Simulation summary

cubic AuNV₃ (space group Pm-3m) by DFT-r2SCAN => average QTAIM atomic volume of V 10.0 Å^3, average QTAIM atomic volume of Au 23.8 Å^3, average QTAIM atomic volume of N 10.0 Å^3